First-principles data

Compound & Space group & Functional & Result \\
\hline
orthorhombic Rb2BaPt2Te4 & Immm & r2SCAN+rVV10 & unit-cell volume 594.9 Å³; number of formula units Z 2 \\
TaCuAl & Imma & PBEsol & unit-cell volume (Z = 4) 169.8 Å³; volume per atom 14.15 Å³ \\
tetragonal Sn5PSe4 & I4/mmm & r2SCAN+rVV10 & unit-cell volume (20 atoms) 512.8 Å³ \\
hexagonal LaIr3Ge2 & P6/mmm & r2SCAN & unit-cell volume 106.3 Å³; number of atoms in the cell 6; volume per atom 17.71 Å³ \\
BiInO4 & Cmmm & HSE06+D3 & unit-cell volume 155.2 Å³; number of atoms in the cell 12 \\
KSrZr2O6 & P4/mmm & OFR2 & unit-cell volume 143.2 Å³; number of atoms in the cell 10 \\
orthorhombic TaWMo2N4 & Pmm2 & r2SCAN & unit-cell volume (Z = 1) 82.28 Å³ \\
trigonal NbPt2S3Se3 & P3m1 & HSE06+D3(BJ) & unit-cell volume 168.8 Å³; number of formula units Z 1 \\
monoclinic Rb3Ca2VMo2O12 & C2/c & r2SCAN & unit-cell volume (Z = 4) 1404 Å³ \\
orthorhombic Ca2MoCu & Pmc2_1 & r2SCAN & unit-cell volume (80 atoms) 2194 Å³; volume per atom 27.43 Å³ \\
trigonal BaZnO2 (barium zincate) & P3_121 & HSE06 & unit-cell volume 201.9 Å³; number of atoms in the cell 12; volume per atom 16.82 Å³ \\
rhombohedral Co5Ga4Ge & R-3m & r2SCAN & unit-cell volume (hexagonal axes, 30 atoms) 351.3 Å³ \\
Sr3CaSe4 & Pm-3m & PBEsol & unit-cell volume 230.6 Å³; number of formula units Z 1 \\
Mg2FeSbO6 & P21/m & r2SCAN+U & unit-cell volume 207.0 Å³; number of atoms in the cell 20; volume per atom 10.35 Å³ \\
Ag3Rh3Co6Al4 & Cm & r2SCAN & unit-cell volume 428.4 Å³; number of atoms in the cell 32 \\
rhombohedral Ti4C3Pb & R-3m & GFN1-xTB (tight binding) & unit-cell volume (hexagonal axes) 292.4 Å³; number of formula units Z 3 \\